First-principles data

Calculations on Te₅Zr in No. 63 with r2SCAN+D4 yield a volume of 34.4 Å³ per atom. Calculations on Ba2Pt3InGa4 in P-4m2 with r2SCAN yield an electrons per atom (filled shells, Ba 5p) of 5.9, a band centre from the Fermi level (filled shells, Ba 5p) of -13.30 eV, an electrons per atom (filled shells, Pt 5d) of 9.1, a band centre from the Fermi level (filled shells, Pt 5d) of -3.19 eV, an electrons per atom (filled shells, In 5s) of 1.1 and a band centre from the Fermi level (filled shells, In 5s) of -6.02 eV. With r2SCAN, we obtain for In₄O₇Rb₂ in No. 162 a mean electron effective mass of 0.29 electron masses. Calculations on the (10-10) face of F₆MgSn in No. 163 (against: Si) with HSE06, as a correction to r2SCAN+rVV10 (remark: about 1.3 eV more on a face of like energy) yield a surface ionisation energy by HSE06 of 11.65 eV and a surface electron affinity by HSE06 of 3.94 eV. Calculations on Cr₃Cu₂MnSe₈ in No. 166 with r2SCAN+SOC yield an orbital moments (spins along c, Cu) of 0.008 μB and an orbital moments (spins along a, Cu) of 0.010 μB. Calculations on C₃Sc₃Si in No. 63 with r2SCAN yield a mean Bader charge (Sc) of 1.71 e, a mean Bader charge (Si) of 1.92 e and a mean Bader charge (C) of -2.35 e. With r2SCAN, we obtain for Ca3Au7Sn4 in Imm2 a nearest neighbours (Au–Sn) of 2.68 Å, a nearest neighbours (Au–Au) of 2.87 Å and a nearest neighbours (Ca–Au) of 3.08 Å. Calculations on O₁₀S₃Sr in No. 14 with r2SCAN yield an elastic constant (C11) of 46.0 GPa, an elastic constant (C12) of 17.5 GPa, an elastic constant (C13) of 6.4 GPa, an elastic constant (C22) of 54.3 GPa, an elastic constant (C23) of 18.8 GPa and an elastic constant (C33) of 43.3 GPa.